BaFCl (F-43m) | PET-OMat-S (machine-learned potential) | cell volume V: 337.3 Å³ | number of atoms in the cell: 12 | volume per atom: 28.11 Å³
ScBi₂FeO₆ (R3) | GGA-PBE | cell volume V (hexagonal axes, 30 atoms): 407.3 Å³
Zn₂STe (P3m1) | PET-MAD-S 1.6 (machine-learned potential) | cell volume V (4 atoms): 95.84 Å³
Sr₂In₆Si (P-3m1) | GGA-PBEsol | cell volume V: 236.2 Å³ | number of formula units Z: 1 | volume per atom: 26.24 Å³